DFT results

Task: estimate the DFT-r2SCAN result for TiRuB in Pbam.
Answer: cell volume (Z = 12) 411.8 Å³

Task: estimate the MACE-MPA-0 (machine-learned potential) result for NiCu4 in P42/m.
Answer: volume of the conventional unit cell (20 atoms) 235.4 Å³

Q: What does DFT-r2SCAN give for MoIr2Ge3 in Pmc21, #26?
A: The cell volume V is 188.2 Å³ and the number of formula units Z is 2.

Task: estimate the DFT-r2SCAN result for V2C in Pnma.
Answer: cell volume (Z = 4) 129.2 Å³

Task: estimate the DFT-r2SCAN result for CsRbI2 in P4/mmm.
Answer: unit cell volume 185.4 Å³ and number of atoms in the cell 4

Task: estimate the r²SCAN-L result for CuPt3 in Pmmm, #47.
Answer: volume of the unit cell (Z = 1) 59.50 Å³ and volume per atom 14.88 Å³

Task: estimate the DFT (LDA) result for TaWMo2P4 in Amm2, #38.
Answer: unit-cell volume (Z = 2) 229.5 Å³

Task: estimate the rVV10 result for Ti2WMoS2Se6 in Pmm2, #25.
Answer: conventional cell volume 255.3 Å³, number of atoms in the cell 12 and volume per atom 21.27 Å³

Q: What does DFT-PBEsol give for Ba2SrRu3O9 in P4/mmm?
A: The unit-cell volume is 186.6 Å³ and the number of formula units Z is 1.

Task: estimate the r²SCAN+rVV10 result for CaGeP2S6 in P21, #4.
Answer: cell volume (20 atoms) 435.4 Å³ and volume per atom 21.77 Å³

Task: estimate the GFN1-xTB (tight binding) result for TaW2MoS8 in P3m1, #156 (remark: doubtful: it relaxed to a cell whose proportions differ from the given one's by over 8%).
Answer: unit-cell volume 205.5 Å³ and number of formula units Z 1

Q: What does PET-MAD-S 1.6+D3(BJ) (machine-learned potential) give for 1T-SnSe2 in P-3m1?
A: The unit cell volume is 78.28 Å³ and the number of atoms in the cell is 3.

Q: What does CHGNet 0.3.0 (machine-learned potential) give for USSe in Pnma, #62?
A: The cell volume is 260.9 Å³, the number of formula units Z is 4 and the volume per atom is 21.74 Å³.

Q: What does DFT-r2SCAN give for CoRu2 in Cmcm, #63?
A: The unit-cell volume (Z = 4) is 149.3 Å³.

Task: estimate the DFT-PBEsol result for Fe3NiSi2 in Amm2, #38.
Answer: volume of the conventional unit cell (12 atoms) 127.3 Å³

Q: What does RPBE give for GaY2N3 in P3m1, #156?
A: The volume of the unit cell is 100.0 Å³ and the number of formula units Z is 1.

Task: estimate the DFT-PBE result for anatase-type ZrO2.
Answer: volume of the unit cell (Z = 4) 174.6 Å³ and volume per atom 14.55 Å³

Task: estimate the PET-OMat-S (machine-learned potential) result for VPt in Pm-3m.
Answer: conventional cell volume (Z = 1) 30.24 Å³

Task: estimate the HSEsol result for Cd2AsP in P21/c, #14.
Answer: volume of the unit cell 351.2 Å³ and number of atoms in the cell 16

Q: What does r²SCAN+rVV10 give for BiGaO2(CO3) in Cmcm?
A: The unit cell volume (Z = 4) is 379.5 Å³.

Q: What does DFT-r2SCAN give for Ra2Pd2AgTl in Cm, #8?
A: The unit cell volume is 353.6 Å³ and the number of formula units Z is 2.

Q: What does DFT-PBE give for β-Si3N4?
A: The unit cell volume (Z = 2) is 148.9 Å³ and the volume per atom is 10.63 Å³.

Q: What does r²SCAN+U give for InV3O8 in C2, #5?
A: The cell volume V (48 atoms) is 609.6 Å³.

Task: estimate the PET-OMat-S (machine-learned potential) result for WAs2 in C2/m, #12.
Answer: conventional cell volume 208.3 Å³ and number of atoms in the cell 12